Computed values

rhombohedral Tl$_{2}$AtBr (space group R$\bar{3}$m) | DFT-HSE06 | computed band gap: 2.27 eV